Simulation summary

Within r2SCAN meta-GGA, AlCr₄CuSe₈ (F-43m) is found to have a per-axis rms displacement of Cu atoms from equilibrium at 0 K of 0.049 Å, a per-axis rms displacement of Al atoms from equilibrium at 0 K of 0.050 Å, a per-axis rms displacement of Cr atoms from equilibrium at 0 K of 0.042 Å and a per-axis rms displacement of Se atoms from equilibrium at 0 K of 0.040 Å.

InSb4Te7 (P-3m1) was studied in r2SCAN+rVV10, where its interband ε2 at 0.5 eV equals 12, its interband ε2 at 0.75 eV equals 31, its interband ε2 at 1 eV equals 43, its interband ε2 at 1.25 eV equals 42, its interband ε2 at 1.5 eV equals 45 and its interband ε2 at 2 eV equals 43.

Within r2SCAN + spin-orbit coupling, C4H8N10O4 (P21/c) is found to have a spin splitting of the valence band of 0.00 meV, a spin-splitting parameter α of the valence band of 0.00 eV Å, a spin splitting of the conduction band of 0.00 meV and a conduction-band spin-splitting coefficient α of 0.00 eV Å.

Within r2SCAN+rVV10, CsGeMgRbTe₄ (I222) is found to have a mass per unit volume of 4.74 g/cm^3, an energy above the convex hull of competing phases of 5 meV per atom and a cohesive energy per atom of 3.06 eV per atom.

Bi₂DyK₃Se₆ (C2/m) was studied in r2SCAN+rVV10 shifted to the HSE06 gap (remark: 4f levels left out), where its calculated absorption edge offset above Eg equals 0.45 eV, its direct absorption onset at α = 10 μm⁻¹ equals 3.01 eV, its direct optical absorption coefficient α at λ = 589 nm equals 0.00 per μm and its ideal solar conversion efficiency of a 0.5 micron thick PV cell without phonon-assisted absorption equals 5.0 %.

AlBa₂MgSi₂ (Ibam) was studied in r2SCAN meta-GGA, where its Curie transition temperature equals 92 K, its magnetic ordering temperature in the mean-field approximation equals 136 K, its ΘCW equals 136 K and its magnon bandwidth W equals 336 meV.

CCoGaMn₂ (P4/mmm) was studied in r2SCAN + spin-orbit coupling, where its orbital contribution to the Co magnetic moment with spins oriented along the c axis equals 0.069 μ_B and its mL(Co) with spins along the a direction equals 0.041 μ_B.

Au₄Nb₃ (I4/mmm) was studied in MACE-MPA-0 (machine-learned potential), where its V/N equals 17.9 Å3/atom.